Calculated properties

Calculations on N4TaZr4 in I4/m, no. 87 with DFT-r2SCAN yield a r2SCAN electron-phonon resistivity at 300 K in the lowest-resistivity direction of 33.92 μΩ-cm, a ratio of the largest to the smallest principal resistivity calculated with r2SCAN of 1.89, an electrical resistivity due to phonon scattering at 77 K, calculated with Ziman's formula and the r2SCAN functional of 3.88 μΩ-cm, a temperature coefficient of the phonon-limited resistivity at 300 K in r2SCAN of 0.438 % per K, a r2SCAN Drude scattering time τ at 300 K of 9.8 fs and a plasma energy ħω_p (r2SCAN) of 3.53 eV.

Calculations on Sc4Zr3O12 in P-1 with DFT-r2SCAN yield a modulus of rigidity (G) of 79.4 GPa, a tensile modulus of 209 GPa, a ν of 0.32, a theoretical density of 4.81 g/cc, an incompressibility K of 193 GPa and a universal anisotropic index of 0.68.